DFT results

r²SCAN+rVV10 shifted to the HSE06 gap predicts that K3LuP2 (space group Ibam) has a calculated absorption onset energy minus bandgap of 0.86 eV, a threshold energy for direct absorption of 10 per micrometer of 2.78 eV, an α<sub>dir</sub>(589 nm) of 0.00 per μm and an ideal solar cell efficiency for a 0.5 μm thick absorber with direct absorption only of 8.1 %.

r²SCAN shifted to the HSE06 gap+SOC predicts that Ba<sub>5</sub>SiBi<sub>2</sub> (space group Pnma) has a calculated absorption onset energy minus bandgap of 0.10 eV, a threshold energy for direct absorption of 10 per micrometer of 1.18 eV, an α<sub>dir</sub>(589 nm) of 42 per μm and an ideal solar cell efficiency for a 0.5 μm thick absorber with direct absorption only of 19.1 %.

r²SCAN+U+rVV10 shifted to the HSE06 gap predicts that SrMnCl<sub>5</sub> (space group C2/c) has a calculated absorption onset energy minus bandgap of 0.07 eV, a threshold energy for direct absorption of 10 per micrometer of 2.94 eV, an α<sub>dir</sub>(589 nm) of 0.00 per μm and an ideal solar cell efficiency for a 0.5 μm thick absorber with direct absorption only of 13.1 %.

r²SCAN+rVV10 shifted to the HSE06 gap gives Cs2Cd2SeS2 (space group C2/m) a calculated absorption onset energy minus bandgap of 0.38 eV, a threshold energy for direct absorption of 10 per micrometer of 3.44 eV, an α<sub>dir</sub>(589 nm) of 0.81 per μm and an ideal solar cell efficiency for a 0.5 μm thick absorber with direct absorption only of 16.5 %.

r²SCAN+rVV10 shifted to the HSE06 gap gives SrPb<sub>2</sub>S<sub>3</sub> (space group Immm) a calculated absorption onset energy minus bandgap of 0.18 eV, a threshold energy for direct absorption of 10 per micrometer of 2.41 eV, an α<sub>dir</sub>(589 nm) of 0.56 per μm and an ideal solar cell efficiency for a 0.5 μm thick absorber with direct absorption only of 17.8 %.

r²SCAN+rVV10 shifted to the HSE06 gap predicts that tin selenide (space group I4mm) has a calculated absorption onset energy minus bandgap of 0.01 eV, a threshold energy for direct absorption of 10 per micrometer of 0.36 eV, an α<sub>dir</sub>(589 nm) of 82 per μm and an ideal solar cell efficiency for a 0.5 μm thick absorber with direct absorption only of 4.2 %.

r²SCAN+U shifted to the HSE06 gap gives Ca2CrRuO6 (space group #14) a calculated absorption onset energy minus bandgap of 0.15 eV, a threshold energy for direct absorption of 10 per micrometer of 2.26 eV, an α<sub>dir</sub>(589 nm) of 2.0 per μm and an ideal solar cell efficiency for a 0.5 μm thick absorber with direct absorption only of 19.8 %.

r²SCAN shifted to the HSE06 gap gives SnSb<sub>4</sub>O<sub>12</sub> (space group I4/mmm) a calculated absorption onset energy minus bandgap of 0.48 eV, a threshold energy for direct absorption of 10 per micrometer of 4.06 eV, an α<sub>dir</sub>(589 nm) of 0.00 per μm and an ideal solar cell efficiency for a 0.5 μm thick absorber with direct absorption only of 3.9 %.

r²SCAN+rVV10 shifted to the HSE06 gap gives ordered ScBr<sub>0.5</sub>Cl<sub>1.5</sub> (space group C2/m) a calculated absorption onset energy minus bandgap of 0.10 eV, a threshold energy for direct absorption of 10 per micrometer of 1.21 eV and an ideal solar cell efficiency for a 0.5 μm thick absorber with direct absorption only of 22.9 %.

r²SCAN+rVV10 shifted to the HSE06 gap gives Bi<sub>2</sub>PoSe<sub>2</sub> (space group R3m) a calculated absorption onset energy minus bandgap of 0.25 eV, a threshold energy for direct absorption of 10 per micrometer of 1.41 eV, an α<sub>dir</sub>(589 nm) of 56 per μm and an ideal solar cell efficiency for a 0.5 μm thick absorber with direct absorption only of 18.5 %.

r²SCAN+rVV10 shifted to the HSE06 gap gives RbKCrS<sub>3</sub> (space group C2/c) a calculated absorption onset energy minus bandgap of 0.09 eV, a threshold energy for direct absorption of 10 per micrometer of 1.99 eV, an α<sub>dir</sub>(589 nm) of 11 per μm and an ideal solar cell efficiency for a 0.5 μm thick absorber with direct absorption only of 28.9 %.

r²SCAN+rVV10 shifted to the HSE06 gap gives KTbTeSe (space group R3m) (remark: 4f levels left out) a calculated absorption onset energy minus bandgap of 0.93 eV, a threshold energy for direct absorption of 10 per micrometer of 3.03 eV, an α<sub>dir</sub>(589 nm) of 0.00 per μm and an ideal solar cell efficiency for a 0.5 μm thick absorber with direct absorption only of 3.3 %.

r²SCAN+U shifted to the HSE06 gap predicts that Sr<sub>2</sub>UPuO<sub>6</sub> (space group P2<sub>1</sub>/c) has a calculated absorption onset energy minus bandgap of 0.15 eV, a threshold energy for direct absorption of 10 per micrometer of 2.85 eV, an α<sub>dir</sub>(589 nm) of 0.00 per μm and an ideal solar cell efficiency for a 0.5 μm thick absorber with direct absorption only of 10.5 %.

r²SCAN+rVV10 shifted to the HSE06 gap predicts that C<sub>4</sub>H<sub>4</sub>CuN<sub>2</sub>O<sub>4</sub>Re (space group P2<sub>1</sub>/c) has a calculated absorption onset energy minus bandgap of 0.18 eV, a threshold energy for direct absorption of 10 per micrometer of 2.75 eV, an α<sub>dir</sub>(589 nm) of 0.00 per μm and an ideal solar cell efficiency for a 0.5 μm thick absorber with direct absorption only of 12.7 %.

r²SCAN shifted to the HSE06 gap gives TaVCo2Ge2 (space group Pm) a calculated absorption onset energy minus bandgap of 0.49 eV, a threshold energy for direct absorption of 10 per micrometer of 2.27 eV, an α<sub>dir</sub>(589 nm) of 1.9 per μm and an ideal solar cell efficiency for a 0.5 μm thick absorber with direct absorption only of 17.1 %.

r²SCAN+rVV10 shifted to the HSE06 gap predicts that Sc2Te3 (space group P-1) has a calculated absorption onset energy minus bandgap of 0.63 eV, a threshold energy for direct absorption of 10 per micrometer of 1.81 eV, an α<sub>dir</sub>(589 nm) of 20 per μm and an ideal solar cell efficiency for a 0.5 μm thick absorber with direct absorption only of 14.2 %.

r²SCAN+U shifted to the HSE06 gap gives Na<sub>4</sub>FeO<sub>3</sub> (space group Cc) a calculated absorption onset energy minus bandgap of 0.06 eV, a threshold energy for direct absorption of 10 per micrometer of 3.87 eV, an α<sub>dir</sub>(589 nm) of 0.00 per μm and an ideal solar cell efficiency for a 0.5 μm thick absorber with direct absorption only of 9.7 %.

r²SCAN+rVV10 shifted to the HSE06 gap gives Tl3Ce2BiSe6 (space group C2/m) a calculated absorption onset energy minus bandgap of 2.01 eV, a threshold energy for direct absorption of 10 per micrometer of 3.74 eV, an α<sub>dir</sub>(589 nm) of 0.00 per μm and an ideal solar cell efficiency for a 0.5 μm thick absorber with direct absorption only of 3.0 %.

r²SCAN shifted to the HSE06 gap predicts that CeCoH<sub>6</sub> (space group R-3m) has a calculated absorption onset energy minus bandgap of 0.40 eV, a threshold energy for direct absorption of 10 per micrometer of 3.19 eV, an α<sub>dir</sub>(589 nm) of 0.00 per μm and an ideal solar cell efficiency for a 0.5 μm thick absorber with direct absorption only of 6.4 %.

r²SCAN shifted to the HSE06 gap gives SrPa<sub>2</sub>N<sub>4</sub> (space group Cmcm) a calculated absorption onset energy minus bandgap of 0.74 eV, a threshold energy for direct absorption of 10 per micrometer of 3.25 eV, an α<sub>dir</sub>(589 nm) of 0.16 per μm and an ideal solar cell efficiency for a 0.5 μm thick absorber with direct absorption only of 10.1 %.

r²SCAN+rVV10 shifted to the HSE06 gap predicts that BaSrSbI (space group R3m) has a calculated absorption onset energy minus bandgap of 0.15 eV, a threshold energy for direct absorption of 10 per micrometer of 2.30 eV, an α<sub>dir</sub>(589 nm) of 6.1 per μm and an ideal solar cell efficiency for a 0.5 μm thick absorber with direct absorption only of 21.7 %.

r²SCAN shifted to the HSE06 gap predicts that MnPd2O6 (space group Pnnm) has a calculated absorption onset energy minus bandgap of 0.28 eV, a threshold energy for direct absorption of 10 per micrometer of 1.78 eV, an α<sub>dir</sub>(589 nm) of 27 per μm and an ideal solar cell efficiency for a 0.5 μm thick absorber with direct absorption only of 27.4 %.

r²SCAN+U shifted to the HSE06 gap gives CeGdCl<sub>3</sub> (space group C2/m) a calculated absorption onset energy minus bandgap of 0.07 eV, a threshold energy for direct absorption of 10 per micrometer of 1.28 eV, an α<sub>dir</sub>(589 nm) of 23 per μm and an ideal solar cell efficiency for a 0.5 μm thick absorber with direct absorption only of 29.8 %.

r²SCAN+rVV10 shifted to the HSE06 gap predicts that AgCmSe<sub>2</sub> (space group P-42<sub>1</sub>m) has a calculated absorption onset energy minus bandgap of 0.39 eV, a threshold energy for direct absorption of 10 per micrometer of 2.81 eV, an α<sub>dir</sub>(589 nm) of 0.28 per μm and an ideal solar cell efficiency for a 0.5 μm thick absorber with direct absorption only of 14.9 %.

r²SCAN+rVV10 shifted to the HSE06 gap gives Cs<sub>3</sub>NbTe<sub>2</sub>S<sub>2</sub> (space group Fmm2) a calculated absorption onset energy minus bandgap of 0.02 eV, a threshold energy for direct absorption of 10 per micrometer of 2.81 eV, an α<sub>dir</sub>(589 nm) of 0.00 per μm and an ideal solar cell efficiency for a 0.5 μm thick absorber with direct absorption only of 13.2 %.

r²SCAN+U shifted to the HSE06 gap gives ZnFeSnO4 (space group P4122) a calculated absorption onset energy minus bandgap of 1.56 eV, a threshold energy for direct absorption of 10 per micrometer of 4.64 eV, an α<sub>dir</sub>(589 nm) of 0.10 per μm and an ideal solar cell efficiency for a 0.5 μm thick absorber with direct absorption only of 4.4 %.

r²SCAN shifted to the HSE06 gap predicts that cadmium thiogermanate (space group Cc) has a calculated absorption onset energy minus bandgap of 0.17 eV, a threshold energy for direct absorption of 10 per micrometer of 3.89 eV, an α<sub>dir</sub>(589 nm) of 0.00 per μm and an ideal solar cell efficiency for a 0.5 μm thick absorber with direct absorption only of 10.4 %.

r²SCAN+U shifted to the HSE06 gap gives Ba<sub>6</sub>Mo<sub>3</sub>O<sub>14</sub> (space group P3) a calculated absorption onset energy minus bandgap of 0.03 eV, a threshold energy for direct absorption of 10 per micrometer of 4.25 eV, an α<sub>dir</sub>(589 nm) of 0.00 per μm and an ideal solar cell efficiency for a 0.5 μm thick absorber with direct absorption only of 12.2 %.

r²SCAN+rVV10 shifted to the HSE06 gap gives C<sub>19</sub>H<sub>13</sub>ClN<sub>2</sub>O<sub>2</sub> (space group P-1) a calculated absorption onset energy minus bandgap of 0.06 eV, a threshold energy for direct absorption of 10 per micrometer of 3.93 eV, an α<sub>dir</sub>(589 nm) of 0.00 per μm and an ideal solar cell efficiency for a 0.5 μm thick absorber with direct absorption only of 11.0 %.

r²SCAN+rVV10 shifted to the HSE06 gap predicts that ZrGeTe<sub>3</sub> (space group Pnma) has a calculated absorption onset energy minus bandgap of 0.03 eV, a threshold energy for direct absorption of 10 per micrometer of 1.05 eV, an α<sub>dir</sub>(589 nm) of 32 per μm and an ideal solar cell efficiency for a 0.5 μm thick absorber with direct absorption only of 9.8 %.

r²SCAN+rVV10 shifted to the HSE06 gap gives Rb6O2Se (space group C2/m) a calculated absorption onset energy minus bandgap of 0.29 eV, a threshold energy for direct absorption of 10 per micrometer of 2.80 eV, an α<sub>dir</sub>(589 nm) of 4.2 per μm and an ideal solar cell efficiency for a 0.5 μm thick absorber with direct absorption only of 23.4 %.

r²SCAN+U shifted to the HSE06 gap gives SrVO(PO<sub>4</sub>) (space group C2/c) a calculated absorption onset energy minus bandgap of 0.34 eV, a threshold energy for direct absorption of 10 per micrometer of 2.66 eV, an α<sub>dir</sub>(589 nm) of 0.00 per μm and an ideal solar cell efficiency for a 0.5 μm thick absorber with direct absorption only of 8.1 %.